Within r2SCAN+rVV10, Ba1 Bi1 In2 [Cmcm, orthorhombic] is found to have a quadrupole coupling size (Bi) of 683 MHz and a highest NQR line (Bi) of 112 MHz.
Within r2SCAN+rVV10, Cl5 In1 Na2 [Cmcm, orthorhombic] is found to have a quadrupole coupling size (In) of 283 MHz and a highest NQR line (In) of 47.2 MHz.
Au7 Ba2 Zn1 [P-4m2, tetragonal] was studied in r2SCAN, where its quadrupole coupling size (Zn) equals 8.70 MHz and its highest NQR line (Zn) equals 2.61 MHz.
V3MoRu2 [P4/mmm] was studied in r2SCAN, where its quadrupole coupling size (Ru) equals 31.9 MHz and its highest NQR line (Ru) equals 9.56 MHz.
Within r2SCAN+rVV10, C7H12INO [P-1, triclinic] is found to have a quadrupole coupling size (N) of 3.36 MHz, a highest NQR line (N) of 2.88 MHz, a field gradient Vzz (I) of 97.4 ×10²¹ V/m², a field gradient's asymmetry (I) of 0.03, a quadrupole coupling size (I) of 1620 MHz and a highest NQR line (I) of 486 MHz.
Within r2SCAN, LaCoAg [Pmma] is found to have a quadrupole coupling size (Co) of 10.9 MHz, a highest NQR line (Co) of 2.33 MHz, a field gradient Vzz (Ag) of -8.89 ×10²¹ V/m² and a field gradient's asymmetry (Ag) of 0.99.
Ga5 Ni1 Sc2 [I4/mmm, tetragonal] was studied in r2SCAN, where its quadrupole coupling size (Ni) equals 7.65 MHz and its highest NQR line (Ni) equals 3.83 MHz.
Within r2SCAN+rVV10, C6H6LiNO4 [P2_1/c, monoclinic] is found to have a quadrupole coupling size (N) of 1.99 MHz and a highest NQR line (N) of 1.52 MHz.
BaPd4Ag8 [I4/mmm] was studied in r2SCAN, where its quadrupole coupling size (Pd) equals 98.7 MHz and its highest NQR line (Pd) equals 26.1 MHz.
HgBe2In2Cl6 [P-1] was studied in r2SCAN+rVV10, where its quadrupole coupling size (In) equals 104 MHz and its highest NQR line (In) equals 15.8 MHz.
Within r2SCAN+rVV10, CaMn2Bi2 [P-3m1] is found to have a quadrupole coupling size (Mn) of 9.64 MHz, a highest NQR line (Mn) of 2.89 MHz, a field gradient Vzz (Bi) of -0.159 ×10²¹ V/m², a field gradient's asymmetry (Bi) of 0.00, a quadrupole coupling size (Bi) of 1.63 MHz and a highest NQR line (Bi) of 0.271 MHz.
Cu2 In1 Sr1 [R-3m, rhombohedral] was studied in r2SCAN, where its quadrupole coupling size (Cu) equals 31.1 MHz, its highest NQR line (Cu) equals 15.5 MHz, its field gradient Vzz (In) equals 15.0 ×10²¹ V/m², its field gradient's asymmetry (In) equals 0.00, its quadrupole coupling size (In) equals 281 MHz and its highest NQR line (In) equals 46.8 MHz.